Calculated properties

Task: estimate the r2SCAN meta-GGA result for Ni2PtCu2Al5 (space group R-3m).
Answer: net moment 0.00 μB per formula unit